DFT results

CaZnOSe [R3m, #160] / r2SCAN with the gap of HSE06, with independent particles / film extinction coefficient at 193 nm: 1.38 / n_film(193 nm): 2.28
Pd₅Au₂O₈ [Immm, #71] / r2SCAN, with independent particles / film extinction coefficient at 193 nm: 1.51 / n_film(193 nm): 1.93
LaScPt₂Ge₂ [P-3m1, #164] / r2SCAN, with independent particles / film extinction coefficient at 193 nm: 2.00 / n_film(193 nm): 1.71 / thickness needed to block 193 nm light to OD 3: 54 nm
FeN [F-43m] / r2SCAN with the gap of HSE06, with independent particles / film extinction coefficient at 193 nm: 1.91 / n_film(193 nm): 1.25